Calculated properties

## RbAuS2O8 (No. 2)
HSE06 hybrid DFT results
E_f: -1.31 eV/atom

## monoclinic GeP
OFR2 results
E_f: -0.03 eV/atom
experiment: formation enthalpy -21 kJ/mol, or -0.109 eV/atom (298.15 K)

## Mn2RhPt (No. 139)
r2SCAN meta-GGA results
E_f: -0.60 eV/atom

## Sc3SiC (No. 221)
r²SCAN+rVV10 results
E_f: -0.83 eV/atom

## Sn2GeSi (C2/m)
MACE-MPA-0 (machine-learned potential) results
E_f: 0.08 eV/atom

## ZrTl (No. 123)
r2SCAN meta-GGA results
E_f: -0.16 eV/atom

## Sc3Rh2Ir (No. 164)
r2SCAN meta-GGA results
E_f: -1.10 eV/atom

## Pb6MoO6(BO3)2 (Cmcm)
r²SCAN+rVV10 results
E_f: -1.84 eV/atom

## Ba3AlSn2O9 (No. 164)
r2SCAN meta-GGA results
E_f: -2.54 eV/atom

## Ba5In2Bi6 (No. 55)
r²SCAN+rVV10 results
E_f: -0.93 eV/atom

## Pb3GeO (No. 221)
r2SCAN meta-GGA results
E_f: -0.19 eV/atom

## 312 MAX phase Ti3GeC2
r2SCAN meta-GGA results
E_f: -0.95 eV/atom

## Ta6RhIr (Pm-3)
r2SCAN meta-GGA results
E_f: -0.45 eV/atom

## AgCd2GaTe2S2 (No. 42)
r²SCAN+rVV10 results
E_f: -0.52 eV/atom

## rock-salt HfC (No. 225)
revPBE results
E_f: -0.89 eV/atom
experiment: formation enthalpy -52.3 kcal/mol (298 K)

## CdCl2 (No. 166)
r²SCAN+rVV10 results
E_f: -1.43 eV/atom
experiment: formation enthalpy -391.5 kJ/mol (298 K)

## LiMo3O4(PO4)3 (No. 2)
r²SCAN+U results
E_f: -2.24 eV/atom

## BaCu2SiTe4 (No. 23)
r²SCAN+rVV10 results
E_f: -0.54 eV/atom

## Tl4CdU3O12 (No. 229)
r2SCAN meta-GGA results
E_f: -2.40 eV/atom

## TaRuN (No. 129)
OFR2 results
E_f: -0.70 eV/atom

## CoCrS2Br2 (No. 11), two-dimensional crystal, 1L nanosheet
vdW-DF results
remark: doubtful: it includes the strain energy of another functional's geometry
E_f: -0.73 eV/atom

## ordered CoAs0.75P0.25 (No. 6)
r2SCAN meta-GGA results
E_f: -0.26 eV/atom

## TiPdZn6 (No. 38)
r2SCAN meta-GGA results
E_f: -0.23 eV/atom

## CaZrRh4 (No. 216)
r2SCAN meta-GGA results
E_f: -0.55 eV/atom

## Yb(OH)Cl (No. 186)
r²SCAN+rVV10 results
E_f: -2.32 eV/atom

## Sc3Si5 (No. 189)
OFR2 results
remark: doubtful: it includes the strain energy of another functional's geometry
E_f: -0.61 eV/atom
experiment: Sc3Si5 (AlB2 type, P6/mmm): formation enthalpy -569 kJ/mol (298 K)

## Ta2Mo13 (No. 2)
r2SCAN meta-GGA results
E_f: -0.07 eV/atom

## Ba3La2GeS4 (No. 8)
r2SCAN meta-GGA results
E_f: -2.07 eV/atom

## Pt4Cu3Ge (P4/mmm)
r2SCAN meta-GGA results
E_f: -0.15 eV/atom

## SrLa3In4 (No. 123)
r2SCAN meta-GGA results
E_f: -0.60 eV/atom

## La4Mg3Ni (No. 123)
r2SCAN meta-GGA results
E_f: -0.12 eV/atom

## GeSn2Te3 (No. 164)
DFT-LDA results
E_f: -0.21 eV/atom